Calculated properties

formula & space group & case & theory & remark & result \\
\hline
RbCdInCl6 & P312 & - & r²SCAN+D3(BJ)-ATM & doubtful & hole conductivity effective mass (directional harmonic mean) 6.851 m_e \\
SrRb$_2$P$_2$O$_7$ & C2/c, monoclinic & - & r2SCAN & - & energy above the hull (EAH) 0.0 meV/atom; E$_{coh}$ 5.22 eV atom⁻¹; ρ 3.68 g cm⁻³ \\
In$_2$AuAgO$_4$ & P$\bar{6}$m2, hexagonal & O self-interstitial, in equilibrium with the phases into which the crystal would decompose & r²SCAN with HSE06 band edges & further charges may be stable & formation energy with the Fermi level at midgap 1.55 eV \\
Ca2AuMg & P4/mmm & - & rev-vdW-DF2 & - & atomic volume 26.3 Å³ per atom \\
P63/mmc WB2(0001) on I4/mcm Ta2Ni(101) & - & - & r²SCAN+rVV10 & - & W$_{sep}$ 5.16 J/m²; minimum interfacial distance 2.39 Å; ΔΦ (WB$_2$ relative to Ta$_2$Ni) 0.445 eV \\
MoHfN & P3m1, trigonal & neutral vacancy on the Hf sublattice, 27-atom cell, from the pure elements & HSE06 & doubtful: it includes the strain energy of another functional's geometry & E$_f$ 3.81 eV \\
Ba6Ti5S15F & C2221 & - & r2SCAN & - & energy above the hull (EAH) 0.0 meV/atom; E$_{coh}$ 5.12 eV atom⁻¹; ρ 4.09 g cm⁻³ \\
GaCu$_3$Te$_4$ & R3m, rhombohedral & - & r²SCAN+rVV10 & - & unscreened Drude ħω_p 3.51 eV; minimum Drude plasma frequency over polarization directions 2.84 eV; first (lowest) plasmon energy 15.33 eV; opaque-surface solar absorptance α$_{sol}$ 57 %; visible light transmittance of a 10 nm film 71 %; width of the photon-energy range with hyperbolic dispersion 0.00 eV \\
MnZr(BO3)2 & R-3 & - & r²SCAN+U & - & specific heat at constant volume at 298 K 0.606 kJ/(kg K) \\
AgPt$_2$PdBa$_6$ & R3, rhombohedral & - & r2SCAN & metallic, and in good metals electrons carry most of the heat & bulk modulus divided by modulus of rigidity 2.43; longitudinal acoustic velocity 2.51 km s⁻¹; transverse speed of sound 1.29 km s⁻¹; average sound velocity 1.45 km s⁻¹; characteristic Debye temperature Θ 125 K; minimum phonon thermal conductivity 0.24 W/m-K \\
CaGe3S4 & Cmcm & - & r²SCAN shifted to the HSE06 gap & - & calculated absorption onset energy minus bandgap 0.06 eV; direct optical absorption onset E$_{onset}$ at 10 μm⁻¹ 1.91 eV; direct optical absorption coefficient α at λ = 589 nm 19 per μm; limiting efficiency of a 0.5-micrometre-thick solar cell based on the direct absorption spectrum 29.5 % \\
Sn$_2$Pd$_5$Ag$_5$ & Pmm2, orthorhombic & Pmm2 order with 58% unlike pairs & r2SCAN & - & ρ 10.75 g cm⁻³; average nearest-neighbor distance ⟨d$_{NN}$⟩ 2.795 Å; a-axis length 4.124 Å; lattice parameter b 4.134 Å; lattice constant c 11.86 Å \\
MgBi4O8 & P-1 & - & r2SCAN & - & calculated VBM–CBM gap 1.09 eV \\
In$_2$MnF$_6$ & P$\bar{1}$, triclinic & - & r²SCAN+U & - & C24 1.0 GPa; C25 -7.8 GPa; C26 -4.8 GPa; C34 3.0 GPa; C35 -6.4 GPa; C36 5.7 GPa \\
ferric metaphosphate & Cc, monoclinic & - & r²SCAN+U & - & total magnetic moment per atom 0.00 μ_B/atom \\
Mo$_3$InSe$_3$ & P6$_3$/m, hexagonal & n-type conduction & HSE06 + spin-orbit coupling & - & maximum power factor per unit relaxation time (PF/τ) at 600 K 4.3 ×10¹⁰ W/(m K² s); maximum power factor per unit relaxation time (PF/τ) at 900 K 4.9 ×10¹⁰ W/(m K² s) \\